Calculated properties

PBEsol+DMFT predicts that Zr3NiO (Cmcm) (-1% biaxial strain in the (001) plane) has a linear specific heat coefficient γ of 8.310 mJ/(mol K²).

PBEsol+DMFT predicts that MoHf2Se3Te3 (P3m1) has a linear specific heat coefficient γ of 6.156 mJ/(mol K²).

PBEsol+DMFT predicts that hexagonal Ga1 Pt1 V1 (#194) (remark: not the ground state) has a linear specific heat coefficient γ of 16.845 mJ/(mol K²).

PBEsol+DMFT gives orthorhombic In1 Pb1 Pd1 (#46) a linear specific heat coefficient γ of 2.382 mJ/(mol K²).

PBEsol+DMFT gives V2Se (P4/nmm) a linear specific heat coefficient γ of 7.137 mJ/(mol K²).

PBEsol+DMFT predicts that a tetragonal Hf1 Mg3 Ni4(110) slab (#123) (4.3-Å-thick slab) has a linear specific heat coefficient γ of 14.544 mJ/(mol K²).

PBEsol+DMFT gives hexagonal Nb1 Se6 Sn3 Ta2 (#189) a linear specific heat coefficient γ of 14.62 mJ/(mol K²).

PBEsol+DMFT gives tetragonal Ga1 Rh4 Ti1 Zn2 (#123) a linear specific heat coefficient γ of 4.448 mJ/(mol K²).